Calculated properties

TiTa4W [C2/m, monoclinic] | r2SCAN | Fermi-level density of states g(E_F) in the presence of SOC 1.18 per eV per atom | cohesive energy including spin-orbit coupling 7.05 eV atom⁻¹